Calculated properties

formula & space group & case & functional & remark & result & experimental value \\
\hline
trigonal CoMnWO6 & P-31c & absolute temperature 600 K & r2SCAN+U & - & phonon thermal conductivity (κph) 3.6 W/m-K; lattice thermal conductivity without isotope scattering 3.6 W/m-K; lattice contribution to the thermal conductivity with 100 nm grains 2.7 W/m-K; phonon thermal diffusivity Dph 1.0 mm²/s; volumetric specific heat at constant volume 3.59 MJ/(m³ K); Cv-weighted anharmonic phonon linewidth as % of frequency 4.1 & - \\
tetragonal Mg5Sc3 & I4/mmm & - & MACE-MPA-0 (machine-learned potential) & - & softest optical mode frequency at q = 0 (negative if unstable) 114.9 cm-1 & - \\
rhombohedral Y4Pd2Ag & R-3m & - & r²SCAN & - & electronic density of states at the Fermi level N(EF) 0.63 per eV per atom & - \\
orthorhombic HfPt2Au & Pmmn & - & r²SCAN & - & formation enthalpy -0.91 eV/atom & - \\
triclinic MoO3 & P-1 & - & r²SCAN & - & ε∞ 5.40; ionic dielectric constant 22.2; refractive index n 2.32; birefringence Δn 0.410; below-bandgap Fresnel reflectance 0.159; electronic polarizability 7.59 Å³ per formula unit & MoO3 (Pnma): electronic permittivity = 5.7, refractive index = 2.3 \\
tetragonal Ba2FeO3F & P4/nmm & (102) surface plane, terminated by half a layer of O, with Fe, half a layer of Ba, O, half a layer of O and F beneath, from the bulk band edges & HSE & - & surface ionization potential (IP) 4.46 eV & - \\
orthorhombic V3W2Mo3 & Immm & - & r²SCAN & - & plasma frequency ωp 6.19 eV; vF,rms 6.81 ×10⁵ m/s; product of electrical resistivity ρ and carrier mean free path λ 9.34 ×10⁻¹⁶ Ω m²; min. plasma freq. 5.17 eV; largest principal plasma frequency 6.80 eV; electrical resistivity times electron mean free path (ρ·λ) for transport along the best axis 8.12 ×10⁻¹⁶ Ω m² & - \\
orthorhombic Hf2ZrIrAu2Al3 & Amm2 & - & GGA-PBEsol & without LO-TO splitting & top zone-centre optical mode 369 cm-1 & - \\
rhombohedral CdZr2N & R3m & - & r²SCAN & - & cell volume per atom 17.5 A^3/atom & - \\
cubic CdSe(110) on a tetragonal PbTiO3(100) substrate & - & - & r2SCAN+rVV10 & - & work of separation W_sep 0.59 J/m²; shortest interatomic distance across the interface 2.28 Å; interfacial dipole shift 0.63 eV & - \\
tetragonal K2PdF5 & P4/mmm & - & r²SCAN & - & me* 1.60 m₀ & - \\
cubic Ta6IrAu & Pm-3 & (312) surface plane & r²SCAN & - & surface energy per unit area 2.86 J/m² & - \\
tetragonal Ca4BiSbS & I4mm & conduction electrons & r2SCAN + SOC & The undoped crystal's own electrons and holes change the coefficient by 10 μV/K or more up to 10¹⁸ per cm³ at 900 K, and the second set's often at heavier doping and lower temperature too. Those values hang on the gap, and on giving electrons and holes the same relaxation time. r2SCAN usually makes a gap too narrow & Seebeck coefficient S at T = 300 K and doping concentration 1e+18 cm⁻³ -390 μV/K; Seebeck coefficient S at T = 300 K and doping concentration 1e+19 cm⁻³ -208 μV/K; Seebeck coefficient S at T = 300 K and doping concentration 1e+20 cm⁻³ -111 μV/K; Seebeck coefficient S at T = 300 K and doping concentration 1e+21 cm⁻³ -39 μV/K & - \\
monoclinic Cs3Nb2AsSe11 & Cc & lattice parameters and atomic positions from r2SCAN+rVV10 & HISS & - & calculated minimum vertical gap between the valence and conduction bands 2.34 eV & - \\
tetragonal BaNd2FeS5 & I4/mcm & - & r²SCAN & - & in-plane electron effective mass m*ab 11 m₀; electron mass parallel to the c-axis 1.9 m₀ & - \\
FrBiF6 & R-3 & - & r²SCAN & - & softest optical mode frequency at q = 0 (negative if unstable) 54.37 cm-1; mean electronic dielectric constant ε∞ 2.260; directionally averaged long-wavelength refractive index 1.503; birefringence Δn (ne − no) 0.010 & - \\
orthorhombic LiClO4 & Pnma & - & r²SCAN & - & formation enthalpy -0.65 eV/atom & formation enthalpy = -380.7 kJ/mol (298 K) \\
Ca2AuMg & P4/mmm & - & HSE & - & softest optical mode frequency at q = 0 (negative if unstable) 30.46 cm-1 & - \\
Ir2Si & Fm-3m & - & r²SCAN & - & mean imaginary part of the interband dielectric function from 800 to 2500 nm 20 & - \\
monoclinic Ca5Si2N6 & C2/m & Si_i & DD-RSH-CAM & - & ε(1+/0) − Ev 2.43 eV; Ec − ε(1+/0) 1.93 eV; ε(0/1-) − Ev 2.77 eV; Ec − ε(0/1-) 1.60 eV; ε(1-/2-) − Ev 3.57 eV; Ec − ε(1-/2-) 0.79 eV & - \\
ScPu2Br6 & C2/m & - & r2SCAN+rVV10 & - & electron effective mass parallel to the layers 7.1 m₀; electron density-of-states effective mass 9.4 m₀; effective density of states in the conduction band at 300 K 7.2e+20 cm⁻³; splitting between the lowest CB and the next like-spin CB 0.02 eV; absolute energy difference between the majority- and minority-spin conduction band edges 0.30 eV; hole effective mass 6.3 m₀ & - \\
Mg3Hf2TiN6 & C2/m & - & HSE06 + SOC & - & thermopower S (undoped, best-conducting direction, 900 K) -395 μV/K; intrinsic thermopower along the second most conductive direction at 900 K -265 μV/K; intrinsic thermopower along the third most conductive direction at 900 K -321 μV/K & - \\
tetragonal KRb3In4Pb2Sn2 & I4mm & - & r2SCAN+rVV10 & doubtful & near-Fermi-level density of states (DOS, window half-width ≈ 0.4 eV) 0.221 states/eV per atom & - \\
orthorhombic SrGaF5 & P2_12_12_1 & - & HSE & - & calculated minimum vertical gap between the valence and conduction bands 8.39 eV; calculated E_gap with SO coupling 8.39 eV & - \\
Lu2Sn2O7 & Fd-3m & Sn vacancy, in the growth that favours it most & r2SCAN with HSE06 band edges & - & formation energy (charge -4, Fermi level at VBM) 15.07 eV & - \\
tetragonal Sr4Bi2Sb & I-42d & - & r2SCAN+rVV10 & - & 5p orbital population per Sb atom (occupied states) 4.8; occupied Sb 5p band center relative to the Fermi level -1.08 eV & - \\
B1 CaTe & - & - & r2SCAN+rVV10 & - & 5s orbital population per Te atom (occupied states) 1.8; centre of gravity of the occupied Te 5s states with respect to the top of the valence band -10.10 eV; 5p orbital population per Te atom (occupied states) 5.4; centre of gravity of the occupied Te 5p states with respect to the top of the valence band -1.66 eV & - \\
cubic Ca6HfO8 & Fm-3m & - & r2SCAN+rVV10 & - & magnetic moment per atom 0.00 μB per atom & - \\
Nd(0001) on a CaF2(111) substrate & - & - & r2SCAN+rVV10 & this method failed a lab check: work of separation & work of separation W_sep 0.865 J/m² & - \\
Sr2TiMoO6 & C2/m & (110) surface, ending in Ti over O and, on the other side, ending in O over SrO & r2SCAN+U & - & average surface energy 1.48 J/m²; ESS − EV (filled surface states) 0.42 eV; directionally averaged mean tensile surface stress f -1.6 N/m & - \\
rhombohedral MnSnF6 & R-3 & - & HSE & - & calculated minimum vertical gap between the valence and conduction bands 4.07 eV; calculated E_gap with SO coupling 4.07 eV & - \\
ScTiAu4Al2 & P4/mmm & - & r²SCAN & - & average Bader charge of Sc 1.64 e; average Bader charge of Ti 1.54 e; average Bader charge of Au -1.55 e; average Bader charge of Al 1.51 e & - \\